Computed values

- B1 lanthanum nitride: vdW-DF3-opt2 calculated band-gap energy 0.00 eV
- Y2(CN2)3 (yttrium carbodiimide) (R-3c), Cu interstitial: r2SCAN with HSE06 band edges (remark: further charges may be stable) charge-state transition level (+2/+1) under the CBM 4.92 eV, charge-state transition level (+1/-1) referenced to the VBM 3.76 eV, charge-state transition level (+1/-1) under the CBM 1.47 eV
- LuAlWO6 (P312): PET-MAD-S 1.6 (machine-learned potential) minimum optical phonon frequency ω_min at the Γ point (imaginary modes negative) 103.4 cm⁻¹
- Fe5Ge (Cmmm): r2SCAN meta-GGA minimum optical phonon frequency ω_min at the Γ point (imaginary modes negative) 109.6 cm⁻¹
- ZrTi2Al3 (Cmmm): r2SCAN meta-GGA Zr 4d PDOS per atom integrated over occupied states 3.4, occupied Zr 4d band center relative to the Fermi level -1.77 eV, Ti 3d PDOS per atom integrated over occupied states 2.9, occupied Ti 3d band center relative to the Fermi level -1.49 eV, Al 3p PDOS per atom integrated over occupied states 2.3, occupied Al 3p band center relative to the Fermi level -2.88 eV
- CdSeO4·H2O (P2_1/c), n-type carriers: r2SCAN+SOC maximum PF/τ at 300 K 2.7 ×10¹⁰ W/(m K² s), maximum PF/τ at 600 K 7.6 ×10¹⁰ W/(m K² s), maximum PF/τ at 900 K 14 ×10¹⁰ W/(m K² s)
- ZnCdSe2 (Pmn21): B1WC (remark: doubtful: the k-mesh, or the interpolation on it, may be too coarse) reflectance (589 nm) 22.87 %, refractive index at 589 nm 2.816, imaginary refractive index (589 nm) 0.207
- C6H11NO5 (P1), 1 GPa: DD-PBE0 calculated E_g (direct) 8.948 eV
- Cu2ZnSiSe4 (I-4), at 300 K: r2SCAN meta-GGA frequency below which phonons contribute 50% of κ_L in 100 nm grains 45 cm⁻¹, frequency below which phonons contribute 90% of κ_L in 100 nm grains 92 cm⁻¹
- SrIn2O4 (Pnma), +1.6% biaxial strain in the (001) plane: r2SCAN+D3(BJ) average high-frequency dielectric constant 4.226, long-wavelength refractive index n_∞ averaged over polarisation directions 2.056
- Fe3Al (triiron aluminide) (Pm-3n): r2SCAN meta-GGA saturation magnetization 1.73 T, degree of spin polarisation at the Fermi energy -29 %; vs experiment: Fe3Al (Fm-3m): saturation magnetisation = 1.1 T (293 K)
- ordered Hg0.75Zn0.25S (P-43m), substitutional F impurity at the S site, in the growth environment that most promotes this defect: r2SCAN+rVV10 with HSE06 band edges ΔE_f(q = +1) with the Fermi energy at the VBM -0.07 eV, ΔE_f(q = 0) with the Fermi energy at the VBM 0.98 eV, ΔE_f(q = -1) with the Fermi energy at the VBM 2.21 eV